Calculated properties

Boltzmann equation in r2SCAN+U, with Ti's mass set to 150 run on O9 Ti2 V4 (P-3c1), temperature: 300, grain: 50, mass of: Ti, mass: 150.0 finished: average frequency-normalised phonon broadening at 300 K from Boltzmann transport in r2SCAN+U with a modified mass for one element = 1.25 %, relative coherence contribution to the lattice thermal conductivity at 300 K (BTE, r2SCAN+U, mass of one element modified) = 3.49 %, proportion of heat-carrying phonon scattering caused by 4-phonon interactions at 300 K (Peierls-Boltzmann equation, r2SCAN with a Hubbard U correction, one element assigned a different mass) = 3.7 %, Λ_50 at 300 K (phonon BTE, r2SCAN+U, mass of one element changed) = 164.9 nm